{"formula": "AgGaSO5", "sg": "C2/c", "xc": "DFT (PBEsol)", "hole effective mass (harmonic mean over directions) [mₑ]": 3.268, "G_H [GPa]": 26.42, "isotropic Young's modulus in the Voigt–Reuss–Hill (VRH) scheme [GPa]": 72.02, "Poisson's ratio (Hill)": 0.363, "longitudinal sound velocity v_l (polycrystalline) [km/s]": 4.880}
{"formula": "CdCrO3", "sg": "P-1, No. 2", "xc": "r2SCAN+U", "cell volume per atom [Å^3/atom]": 11.4}
{"formula": "La2Pt4Ge3Si", "sg": "P-4m2", "xc": "r2SCAN meta-GGA", "ρλ figure of merit along the worst transport axis [×10⁻¹⁶ Ω m²]": 39.9}
{"formula": "(100) PbSc2Te4 surface", "sg": "C2/m, No. 12", "xc": "r2SCAN+rVV10", "remark": "may be polar", "surface energy γ [J/m^2]": 0.60}
{"formula": "PbLaBr5", "sg": "P21/m, No. 11", "xc": "r2SCAN+rVV10", "electric field gradient V_zz at Pb [×10²¹ V/m²]": 7.66, "Pb quadrupolar asymmetry parameter η_Q": 0.28, "electric field gradient V_zz at La [×10²¹ V/m²]": -4.62, "La quadrupolar asymmetry parameter η_Q": 0.79, "La NQCC (absolute value) [MHz]": 23.0, "highest ν_NQR(La) [MHz]": 4.60}
{"formula": "(010) Sr2CdAs2 surface", "sg": "Cmc21, No. 36", "case": "terminated by Sr over As and Cd, from the bulk band edges", "xc": "HSE06 hybrid DFT", "surface ionisation energy [eV]": 3.38}
{"formula": "CoIr2Zn", "sg": "R3m", "xc": "r2SCAN meta-GGA", "magnetization [T]": 0.60, "spin polarisation at the Fermi level [%]": -44}
{"formula": "Pd6Ga", "sg": "R-3, No. 148", "xc": "HISS", "density of states N(E) averaged over approximately E_F ± 0.2 eV [states/eV per atom]": 0.468}
{"formula": "Rb2CuCr4O14·2H2O", "sg": "P-1", "xc": "r2SCAN meta-GGA", "high-frequency edge of the phonon DOS [cm-1]": 3470, "frequency of the highest longitudinal optical (LO) mode at the Γ point [cm-1]": 3470, "phonon band centre [cm-1]": 578, "equivalent Debye temperature for the first phonon frequency moment [K]": 1108, "max. phononic bandgap width [cm-1]": 1636, "E_ZPE [meV/atom]": 107.4}
{"formula": "C2H7IN6", "sg": "Pna21, No. 33", "xc": "r2SCAN+rVV10 shifted to the HSE06 gap", "direct absorption onset at α = 1 μm⁻¹ [eV]": 4.32, "calculated absorption threshold measured from the band-gap energy [eV]": 0.21, "direct absorption onset at α = 10 μm⁻¹ [eV]": 5.38, "α at 589 nm (direct transitions only) [per μm]": 0.00, "maximum theoretical PV efficiency for a 0.5-micrometer-thick absorber (direct absorption only) [%]": 0.0}
{"formula": "NiGaSnSiO6", "sg": "R3, No. 146", "xc": "HSE06 hybrid DFT", "remark": "doubtful: the run may have ended in a false, metastable or unconverged electronic or spin state", "maximum local spin moment [μB]": 1.715}
{"formula": "AgPtF5", "sg": "C2/c, No. 15", "xc": "r2SCAN meta-GGA", "energy above hull (E_hull) [meV/atom]": 0.0, "cohesive energy (E_coh) [eV per atom]": 3.30, "theoretical density [g/cm3]": 6.02, "formation enthalpy with spin-orbit coupling [eV per atom]": -1.474}